DFT results

At the r2SCAN+U level, CoO<sub>6</sub>PdY<sub>2</sub> (space group P2<sub>1</sub>/c, no. 14) (for T = 600 K) shows a grain-interior phonon thermal conductivity parallel to a at 100 nm grain size of 2.3 W/m-K, a phonon thermal conductivity in the b direction inside one 100 nm grain of 2.7 W/m-K and a phonon thermal conductivity in the c direction inside one 100 nm grain of 2.3 W/m-K.
At the r2SCAN level, AgCa<sub>4</sub>O<sub>5</sub> (space group I4/m, no. 87) (remark: has imaginary modes) shows a wavenumber of the most imaginary phonon mode of -237 1/cm.